Formula & Space group & Theory & Result \\
\hline
Ag3Al4Mg2Pd & P1 & DFT-PBEsol & unit cell volume 168.5 Å³; number of atoms in the cell 10; volume per atom 16.85 Å³ \\
Cr2FePtZr8 & C222 & DFT-PBEsol & cell volume V 453.6 Å³; number of atoms in the cell 24 \\
Cd3HgS3Se & P3m1 & PET-OMat-S (machine-learned potential) & unit cell volume 218.3 Å³; number of formula units Z 1; volume per atom 27.28 Å³ \\
CdMg2Se8Sn5 & Pm & rev-vdW-DF2 & cell volume V (Z = 1) 443.5 Å³ \\
Ca2Mn3O16Re & Cm & rVV10 & unit-cell volume (44 atoms) 657.8 Å³; volume per atom 14.95 Å³ \\
SnV & P2_13 & DFT (LDA) & unit-cell volume 136.5 Å³; number of atoms in the cell 8 \\
CdPd & Pm-3m & DFT-r2SCAN & unit-cell volume 33.93 Å³; number of atoms in the cell 2 \\
IrTa8Si16N32 & Amm2 & DFT-r2SCAN & unit cell volume (114 atoms) 1285 Å³ \\
AsGa2P2SbTl2 & Pmm2 & DFT-PBE & cell volume 220.4 Å³; number of formula units Z 1 \\
ordered Cd0.2Zn0.8S & R3m & Stillinger-Weber (force field) & volume of the conventional unit cell (hexagonal axes) 621.7 Å³; number of atoms in the cell 30 \\
Ba2FeI6 & Fm-3m & DFT (LDA) & unit cell volume (36 atoms) 1166 Å³ \\
MoSe8TiW2 & P3m1 & rVV10 & cell volume V 260.2 Å³; number of formula units Z 1; volume per atom 21.68 Å³ \\
Al3BSb4 & P-43m & DFT-PBE & cell volume V 215.6 Å³; number of formula units Z 1 \\
GeLiNd & P-62m & DFT-r2SCAN & cell volume (Z = 3) 201.8 Å³; volume per atom 22.42 Å³ \\
ordered YP0.75Sb0.25 & Cmmm & PET-MAD-S 1.6 (machine-learned potential) & unit-cell volume (16 atoms) 393.9 Å³ \\
K3NaSe8Sn3 & P4/nbm & revPBE+D3 & unit cell volume (Z = 2) 875.1 Å³ \\
NiSi2 (nickel disilicide) & I4/mmm & DFT-PBEsol & volume of the unit cell 74.70 Å³; number of formula units Z 2 \\
Ca2PtSe & P4/mmm & PET-MAD-S 1.6 (machine-learned potential) & unit-cell volume 101.4 Å³; number of atoms in the cell 4 \\
AgHfRhSn & F-43m & BLYP & unit cell volume (16 atoms) 308.2 Å³ \\
ordered Cd0.6Mg0.4S0.8Te0.2 & R3m & PET-MAD-S 1.6 (machine-learned potential) & volume of the unit cell (hexagonal axes, 30 atoms) 784.6 Å³ \\
AgAlSe4Zn2 & I-4 & DFT-r2SCAN & unit cell volume 378.1 Å³; number of formula units Z 2 \\
C8H9BrF3NO & P1 & r2SCAN+rVV10 & unit cell volume (Z = 2) 459.5 Å³; volume per atom 9.990 Å³ \\
InN4Y3 & Pm-3m & DFT-PBEsol & cell volume 111.8 Å³; number of formula units Z 1 \\
Mo2N (dimolybdenum nitride) & R-3m & r2SCAN+D3(BJ) & conventional cell volume (hexagonal axes) 106.9 Å³; number of formula units Z 3 \\